Simulation summary

BiTlRb$_2$F$_6$ (I4/m, #87) by r2SCAN meta-GGA -> volume of the conventional unit cell (Z = 2) 432.6 Å³